Calculated properties

AFQMC on the volume (with the RPA's size correction) gives ilmenite ZnSnO$_{3}$ a bulk modulus from auxiliary-field quantum Monte Carlo of 155.7 GPa, a V$_{AFQMC}$ of 11.35 Å³ per atom and a relative AFQMC correction to the equilibrium volume of -0.4 %.